compound & space group & theory & result \\
\hline
SrCaCo(PO$_{4}$)$_{2}$ & P-1, #2 & r²SCAN+U & P–O nearest-neighbor distance 1.52 Å; Co–O nearest-neighbor distance 1.99 Å; Ca–O nearest-neighbor distance 2.27 Å; Sr–O nearest-neighbor distance 2.54 Å \\
Pd$_{4}$Ga$_{3}$ & R-3, #148 & r2SCAN & Pd–Ga nearest-neighbor distance 2.55 Å; Pd–Pd nearest-neighbor distance 2.68 Å \\
LiMnSnS$_{4}$ & Imma, #74 & r2SCAN & Li–S nearest-neighbor distance 2.40 Å; Mn–S nearest-neighbor distance 2.40 Å; Sn–S nearest-neighbor distance 2.53 Å \\
IrAu2Zn8 & Immm & r2SCAN & Ir–Zn nearest-neighbor distance 2.60 Å; Zn–Zn nearest-neighbor distance 2.62 Å; Au–Zn nearest-neighbor distance 2.65 Å \\